Formula & Symmetry & Case & Functional & Remark & Result \\
\hline
cubic NbN & - & isolated Au solute atom & r2SCAN & it replaces N & enthalpy of dissolution per solute atom at saturation 4.31 eV; ΔV on adding the solute 17.4 Å³ per solute atom \\
RuGaF6 & R-3, rhombohedral & - & r2SCAN & - & energy above the hull (EAH) 30 meV atom⁻¹; atomization energy per atom 4.15 eV/atom; ρ_calc 4.97 g/cm3 \\
Cu2SrSi & P63/mmc, hexagonal & - & r2SCAN & - & volume 19.5 Å³/atom \\
Ti10GeSb6 & P-31m & - & r2SCAN & - & absorptive part of the interband relative permittivity at 3 eV 11; absorptive part of the interband relative permittivity at 5 eV 12 \\
La6BiP2S3 & C2/m & - & r²SCAN+rVV10 & - & C44 75.2 GPa; C55 34.6 GPa; C66 31.2 GPa; C15 20.6 GPa; C25 -10.2 GPa; C35 -7.2 GPa \\
Sr2CaPd4Sn3 & P-4m2 & - & r2SCAN & - & Sr 4d contribution to N(EF) in states per eV per Sr atom 0.55; Ca 3d contribution to N(EF) in states per eV per Ca atom 0.38; Pd 4d contribution to N(EF) in states per eV per Pd atom 0.28; Sn 5s contribution to N(EF) in states per eV per Sn atom 0.043; Sn 5p contribution to N(EF) in states per eV per Sn atom 0.77 \\
WVCa2O6 & C2/m, monoclinic & - & r²SCAN+U shifted to the HSE06 gap & - & theoretical onset–gap separation (E_onset − E_gap) 0.28 eV; direct absorption edge (α = 10 μm⁻¹) 1.54 eV; direct contribution to the absorption coefficient at 589 nm 70 per μm; ideal solar cell efficiency for a 0.5 μm thick absorber with direct absorption only 22.0 % \\
TiRhZn & P-3m1 & - & MS2 & - & D(E) averaged from about 0.2 eV below to about 0.2 eV above EF 0.524 states/eV per atom \\